Computed values

orthorhombic CoGeOSe (Pca2$_{1}$) by r2SCAN shifted to the HSE06 gap => refractive index in the long-wavelength limit 2.64, clamped-ion dielectric permittivity ε(∞) 6.99, real refractive index (589 nm) 3.10, birefringence in the long-wavelength limit 0.217, birefringence at 589 nm 0.380, photon energy at which the direct absorption coefficient reaches 1 μm⁻¹ 2.13 eV
triclinic TlNbI$_{3}$Br$_{2}$Cl (P1) by r2SCAN+rVV10 => mass density 5.08 g cm⁻³, E$_{hull}$ (compound itself excluded from the hull) 21 meV/atom, energy of cohesion 3.08 eV/atom
CuSc$_{0.633}$Ga$_{0.367}$O$_{2}$ (R-3m), randomly mixed alloy by DFT (r2SCAN) => ΔH$_{f}$ -2.17 eV/atom
triclinic SrWN$_{3}$ (P1) by DFT (r2SCAN) => lattice thermal conductivity along the most conductive direction at 300 K (BTE, r2SCAN) 9.72 W/m-K
hexagonal Pr$_{3}$(BO$_{3}$)$_{2}$Cl$_{3}$ (P6$_{3}$/m) by DFT (r2SCAN) => m$_{h}$ (∥ ab) 1.9 m0, m$_{h}$* along c 23 m0
trigonal KTlTcCl$_{6}$ (P-31c) by r2SCAN+rVV10 shifted to the HSE06 gap => photon energy at which the direct absorption coefficient reaches 1 μm⁻¹ 2.84 eV, computed absorption edge offset above E$_{g}$ 0.03 eV, photon energy at which the direct absorption coefficient reaches 10 μm⁻¹ 2.94 eV, α$_{direct}$ at λ = 589 nm 0.00 per μm, η$_{max}$ of an ideal 0.5 μm thick solar cell (direct transitions only) 6.4 %
CuSO4 (C2/c) by DFT (r2SCAN) => energy above the convex hull 6 meV/atom, energy of cohesion 4.25 eV/atom, mass density 3.45 g cm⁻³; vs experimental value: CuSO4 (Pnma): cohesive energy = 2385.2 kJ/mol (standard enthalpy of atomisation at 298 K); CuSO4 (chalcocyanite, Pnma): density = 3.902 g/cm³ (synthetic, from X-ray cell)
NiAl(110) on rutile-type GeO$_{2}$(100) by r2SCAN+rVV10 => interfacial distance 1.42 angstrom
orthorhombic Hf$_{2}$Rh$_{5}$Sb (Pbam) by DFT (r2SCAN) => reflectance at 450 nm 52 %, reflectance at 550 nm 53 %, reflectance at 633 nm 55 %, reflectance at 650 nm 55 %
In3BiTe4 (I4/mmm), (100) surface, 6.2 Å film by hybrid DFT (HSE06) (remark: doubtful: it includes the strain energy of another functional's geometry) => surface energy per unit area 0.14 J/m2
W3MoSe4S4 (P3m1), at 300 K by r2SCAN+rVV10 => a-axis lattice thermal conductivity 95 W/m-K, lattice thermal conductivity κ$_{l}$ in the b direction 95 W/m-K, κ$_{L}$,c 1.6 W/m-K
C18H10N2S2 (Pmn21) by hybrid DFT (HSE06) => computed bandgap energy 3.04 eV